First-principles data

1. NbGaO4 (#12): SevenNet-l3i5 (machine-learned potential) cell volume 312.2 Å³, number of atoms in the cell 24, volume per atom 13.01 Å³
2. GeSi5 (P3m1): DFT (PBEsol) volume of the unit cell 245.2 Å³, number of formula units Z 2
3. Sn2SiGe5C2 (Cm): r2SCAN meta-GGA unit cell volume (20 atoms) 392.0 Å³, volume per atom 19.60 Å³
4. Rh2O3(II)-type In2O3: DFT (PBEsol) unit cell volume 247.6 Å³, number of atoms in the cell 20
5. Re2N (#194): DFT (PBEsol) cell volume V (6 atoms) 67.74 Å³
6. Al3InNb12 (#47): r2SCAN meta-GGA cell volume V 283.8 Å³, number of atoms in the cell 16
7. AlZnN (#9): r2SCAN meta-GGA unit cell volume (Z = 32) 1182 Å³
8. orthorhombic ZnSiN2: DFT (PBE) unit-cell volume (16 atoms) 169.1 Å³